{"formula": "cadmium magnesium selenide (CdMg₃Se₄)", "sg": "No. 38", "xc": "PBEsol+D3", "conventional cell volume [Å³]": 437.2, "number of formula units Z": 2}
{"formula": "CsOH", "sg": "No. 36", "xc": "r2SCAN+D4", "conventional cell volume [Å³]": 219.7, "number of formula units Z": 4}
{"formula": "CdGaAsSe", "sg": "No. 160", "xc": "OFR2", "conventional cell volume (hexagonal axes, 12 atoms) [Å³]": 300.1}
{"formula": "WMoTe4", "sg": "P21/m", "xc": "optB88-vdW", "conventional cell volume [Å³]": 329.7, "number of formula units Z": 2, "volume per atom [Å³]": 27.48}
{"formula": "nickel phosphide (Ni₃P)", "sg": "No. 146", "xc": "r²SCAN", "conventional cell volume (hexagonal axes, Z = 12) [Å³]": 517.9}
{"formula": "cesium lithium antimonide (CsLi₂Sb)", "sg": "No. 164", "xc": "r2SCAN+rVV10", "conventional cell volume [Å³]": 243.9, "number of formula units Z": 2, "volume per atom [Å³]": 30.49}
{"formula": "zirconium tantalum aluminum boride (ZrTaAlB₆)", "sg": "No. 187", "xc": "r²SCAN", "conventional cell volume [Å³]": 83.25, "number of formula units Z": 1, "volume per atom [Å³]": 9.250}
{"formula": "ordered W₀.₅Mo₀.₅O₃", "sg": "No. 25", "xc": "WC", "conventional cell volume (8 atoms) [Å³]": 112.3}
{"formula": "Ti-Ta-Ru compound Ti₅TaRu₄", "sg": "No. 123", "xc": "r²SCAN", "conventional cell volume (Z = 1) [Å³]": 150.0}
{"formula": "ordered HfSTe₀.₂₅Se₀.₇₅", "sg": "No. 8", "xc": "PBE+D3(BJ)", "conventional cell volume (24 atoms) [Å³]": 574.8, "volume per atom [Å³]": 23.95}
{"formula": "yttrium scandium phosphide (YScP)", "sg": "No. 139", "xc": "PBEsol", "conventional cell volume (12 atoms) [Å³]": 241.9, "volume per atom [Å³]": 20.15}
{"formula": "Sc-Rh-Pd compound Sc₂RhPd", "sg": "No. 71", "xc": "r²SCAN", "conventional cell volume [Å³]": 137.6, "number of atoms in the cell": 8, "volume per atom [Å³]": 17.20}